Simulation summary

At the DFT (r2SCAN) level, TiRu₃O₈ (Immm) shows an imaginary part of the interband dielectric function averaged over 800–2500 nm of 14.3, a ⟨σ_abs⟩/V over the 700–1350 nm band for a small sphere in H₂O of 9.4 μm² per μm³ and a ⟨σ_abs⟩/V over the 400–700 nm band for a small sphere in H₂O of 15.7 μm² per μm³. According to DFT (r2SCAN), Ba2Bi3 (I-43d) has an imaginary part of the interband dielectric function averaged over 800–2500 nm of 14.0, a ⟨σ_abs⟩/V over the 700–1350 nm band for a small sphere in H₂O of 9.6 μm² per μm³ and a ⟨σ_abs⟩/V over the 400–700 nm band for a small sphere in H₂O of 18.6 μm² per μm³.